Simulation summary

T2-MgAl2C2 (space group P-3m1) | QSGW with the vertex | vertex-corrected QSGW band gap 2.93 eV | minimum vertical gap E$_g$,dir at the vertex-corrected QSGW level 4.20 eV
trigonal Be$_2$MgN$_2$ (space group P$\bar{3}$m1) | QSGW with the vertex | vertex-corrected QSGW band gap 6.66 eV | minimum vertical gap E$_g$,dir at the vertex-corrected QSGW level 7.69 eV